DFT results

| Crystal | Space group | System | Functional | Phonon frequency at which cumulative κ_lat reaches 50% of the total [1/cm] | Phonon frequency at which cumulative κ_lat reaches 90% of the total [1/cm] |
|---|---|---|---|---|---|
| Cu2ZnHfS4 | I-42m | at 300 K | r²SCAN | 37 | 71 |
| KGeON | Pca2₁, no. 29 | at 300 K | r²SCAN | 60 | 301 |